{"formula": "K₃TlIn₂I₆", "sg": "Cm, #8", "xc": "SevenNet-l3i5 (machine-learned potential)", "conventional cell volume (24 atoms) [Å³]": 1098, "volume per atom [Å³]": 45.75}
{"formula": "RbKPt₂O₄", "sg": "Amm2, #38", "xc": "DFT (r2SCAN)", "conventional cell volume [Å³]": 332.0, "number of atoms in the cell": 16}
{"formula": "LaRu₂Ge₂", "sg": "I4/mmm, #139", "xc": "hybrid DFT (HSE06)", "conventional cell volume (10 atoms) [Å³]": 186.5}
{"formula": "RbMoSbO₆", "sg": "Ima2, #46", "xc": "DFT (r2SCAN)", "conventional cell volume [Å³]": 550.8, "number of formula units Z": 4}
{"formula": "VMnN", "sg": "I4₁md, #109", "xc": "PET-OMat-S (machine-learned potential)", "conventional cell volume [Å³]": 127.0, "number of formula units Z": 4}
{"formula": "YTaGa", "sg": "P4/nmm", "xc": "AM05", "conventional cell volume [Å³]": 126.7, "number of formula units Z": 2}
{"formula": "L10 CoPt", "xc": "hybrid DFT (HSE06)", "remark": "doubtful: the cell isn't fully relaxed", "conventional cell volume [Å³]": 28.50, "number of atoms in the cell": 2}
{"formula": "Bi3ScS3Te3", "sg": "Pm", "xc": "r²SCAN+rVV10", "conventional cell volume [Å³]": 294.9, "number of formula units Z": 1}
{"formula": "ZnIn₄As₄S", "sg": "R3m, #160", "xc": "DFT (PBEsol)", "conventional cell volume (hexagonal axes) [Å³]": 797.1, "number of atoms in the cell": 30, "volume per atom [Å³]": 26.57}
{"formula": "MoCu3S4", "sg": "P-43m", "xc": "SevenNet-0 (machine-learned potential)", "conventional cell volume (Z = 1) [Å³]": 162.8}
{"formula": "Sn2Pb3SeTe4", "sg": "I4/mmm", "xc": "DFT (r2SCAN)", "conventional cell volume (20 atoms) [Å³]": 657.0, "volume per atom [Å³]": 32.85}
{"formula": "Ga₂Sn₂O₃", "sg": "P3̄, #147", "xc": "r²SCAN+rVV10", "conventional cell volume [Å³]": 1258, "number of atoms in the cell": 70, "volume per atom [Å³]": 17.97}
{"formula": "La₂RhCuB₂N₂", "sg": "P4̄m2, #115", "xc": "HSE12", "conventional cell volume [Å³]": 109.5, "number of atoms in the cell": 8}
{"formula": "Mg₂In₂O₅", "sg": "P6₃/mmc, #194", "xc": "MACE-MPA-0 (machine-learned potential)", "conventional cell volume (18 atoms) [Å³]": 241.4}
{"formula": "HfSSe", "sg": "P-3m1", "xc": "PBE+D3(BJ)", "remark": "doubtful", "conventional cell volume (6 atoms) [Å³]": 137.1}
{"formula": "C14 TaMn₂", "xc": "r²SCAN+D3", "conventional cell volume (12 atoms) [Å³]": 167.6}